{"compound": "orthorhombic Co₅NiAl₆", "space_group": "Cmmm", "method": "r2SCAN", "cell volume [Å³]": 271.7, "number of formula units Z": 2}
{"compound": "trigonal Mg₃P₂", "space_group": "P3̄m1", "method": "PBE", "cell volume V [Å³]": 98.12, "number of formula units Z": 1}
{"compound": "monoclinic PdPtBi", "space_group": "C2/m", "method": "r2SCAN", "volume of the conventional unit cell [Å³]": 244.1, "number of atoms in the cell": 12}
{"compound": "wurtzite-derived Mg₂PN₃", "method": "BLYP", "unit cell volume (24 atoms) [Å³]": 269.6}
{"compound": "tetragonal V₂Se₅", "space_group": "I4/mmm", "method": "PBE", "volume of the unit cell [Å³]": 486.8, "number of formula units Z": 2}
{"compound": "hexagonal Ni₂ZrGe", "space_group": "P6₃/mmc", "method": "r2SCAN", "unit cell volume (8 atoms) [Å³]": 114.0}
{"compound": "orthorhombic ordered Sn₀.₂₅Si₀.₇₅O₂", "space_group": "Cmmm", "method": "rigid-ion Morse (force field)", "unit-cell volume [Å³]": 220.6, "number of atoms in the cell": 24}
{"compound": "V6GaN", "space_group": "R-3", "method": "PBEsol", "unit cell volume (hexagonal axes, 24 atoms) [Å³]": 295.3}
{"compound": "tetragonal Ag₃Cu₄", "space_group": "I4/mmm", "method": "r2SCAN", "unit cell volume (Z = 2) [Å³]": 196.1, "volume per atom [Å³]": 14.01}
{"compound": "tetragonal TaW₅Nb₂", "space_group": "I4/mmm", "method": "r2SCAN+SOC", "unit-cell volume [Å³]": 265.1, "number of atoms in the cell": 16, "volume per atom [Å³]": 16.57}
{"compound": "orthorhombic Ga₅P₂AsSb₂", "space_group": "Imm2", "method": "r2SCAN+rVV10", "volume of the conventional unit cell (20 atoms) [Å³]": 474.3}
{"compound": "monoclinic AgBi₂S₃Br", "space_group": "P2₁/m", "method": "SevenNet-l3i5 (machine-learned potential)", "volume of the conventional unit cell (14 atoms) [Å³]": 348.2, "volume per atom [Å³]": 24.87}